According to HSE06, a native At interstitial in GeAt4O12 (P-1, No. 2) has a transition level ε(+4/+5) measured from the VBM of 0.92 eV and a transition level ε(+4/+5) measured down from the CBM of 2.38 eV.
At the r²SCAN with HSE06 band edges level, a Pm atom occupying a Mg lattice site in Mg2Si2AsP3 (C2, No. 5) (remark: 4f levels left out) shows a transition level ε(0/+1) measured from the VBM of 1.89 eV and a transition level ε(0/+1) measured down from the CBM of 0.05 eV.
According to r²SCAN+SOC, Ag4CdGe2S7 (Cc, No. 9) (remark: The undoped crystal's own electrons and holes change the coefficient by 10 μV/K or more up to 10¹⁸ per cm³ at 900 K, and the second set's often at heavier doping and lower temperature too. Those values hang on the gap, and on giving electrons and holes the same relaxation time. r2SCAN usually makes a gap too narrow. HSE06 gives these bands a gap of 1.85 eV) has a S_undoped(900 K) of -587 uV/K.
According to r²SCAN, Zn2Ga (Cmcm, No. 63) has a gallium electric field gradient (Vzz) of -6.04 ×10²¹ V/m², a η of the EFG at Ga of 0.66, a Ga quadrupolar coupling magnitude of 25.0 MHz and a highest NQR transition frequency for Ga of 13.4 MHz.
According to r²SCAN, K2Au3 (Immm, No. 71) has a partial DOS of Au 5d states at EF per eV and Au atom of 0.042.
According to r²SCAN+rVV10, CdGa2I6 (R3, No. 146) has a cadmium electric field gradient (Vzz) of -2.20 ×10²¹ V/m² and a η of the EFG at Cd of 0.00.
At the HISS level, Sc2SbTe (R-3m, No. 166) shows a calculated band-gap energy of 0.00 eV.
At the r²SCAN+rVV10 level, the (001) surface of Y5AgTe4 (I4/m) shows a specific surface energy of 0.69 J m-2.